Calculated properties

Formula	Space group	System	Method	Remark	Result
alpha-Cu<sub>3</sub>V<sub>2</sub>O<sub>8</sub>	-	-	Slack's formula on r2SCAN+U's elastic constants	-	κ<sub>L</sub> (Slack, 300 K) 2.4 W/(m K)
MgCd2Hg2Se5	C2221	-	B3PW91	doubtful: it includes the strain energy of another functional's geometry	ΔE vs. I-4m2 order 1.563 meV atom⁻¹
PdZn<sub>3</sub>(1 1 1) slab	Pm-3m	6.6 Å film	PBEsol	-	theoretical band gap E<sub>g</sub> 0.00 eV
SrLa<sub>2</sub>S<sub>2</sub>H<sub>4</sub>	I4/mmm	on the lattice of SrAc2S2H4	HSE06	-	lowest q = 0 optical phonon frequency ν<sub>opt</sub> (minus sign if imaginary) 68.32 1/cm
Sc4C2TeS	P-6m2	-	r²SCAN	-	C11 224 GPa; C12 66.6 GPa; C13 65.6 GPa; C33 232 GPa; C44 81.1 GPa
VO(SO<sub>4</sub>)·6H<sub>2</sub>O	P-1	-	r2SCAN+U+rVV10	-	C44 10.7 GPa; C55 13.5 GPa; C66 21.2 GPa; C14 -2.9 GPa; C15 -3.8 GPa; C16 5.1 GPa
PbSi4GeC4	Cm	-	r²SCAN	-	average of the 4 shortest interatomic distances from the Pb site 2.303 angstrom
Ti<sub>3</sub>TaRu<sub>2</sub>	P4/mmm	-	r²SCAN	-	Im ε<sub>inter</sub> at ħω = 3 eV 25; Im ε<sub>inter</sub> at ħω = 5 eV 13